First-principles data

## YBiV2O8 (space group I-4m2, #119)
DFT-r2SCAN results
in-plane (ab) electron effective mass: 1.9 m₀
conduction-band effective mass along c: 1.4 m₀

## CsRbIrF6 (space group P312)
DFT-r2SCAN results
in-plane (ab) electron effective mass: 49 m₀
conduction-band effective mass along c: 16 m₀

## Tl3UF8 (space group I4/mmm)
r2SCAN+U results
in-plane (ab) electron effective mass: 34 m₀
conduction-band effective mass along c: 48 m₀

## C4H8CdCl2N8 (space group P2_1/c, #14)
r2SCAN+rVV10 results
electron mass 4° off the c-axis: 0.81 m₀
effective electron mass at 4° to the a* axis: 0.91 m₀
electron effective mass along [010]: 1.3 m₀